DFT results

Y₆MoO₁₂ in R3̄, no. 148 was studied in r²SCAN, where its Fröhlich polaron binding energy E_p (hole) equals 346 meV and its Fröhlich binding energy for electrons equals 573 meV.
Within r²SCAN, Cd₂Ge₂AsP₃ in C2, no. 5 is found to have a Fröhlich polaron binding energy E_p (hole) of 5 meV and a Fröhlich binding energy for electrons of 3 meV.